Computed values

compound	space group	method	volume of the unit cell (40 atoms) [Å³]
BaCaTi2O6	Fm-3m	r2SCAN	484.9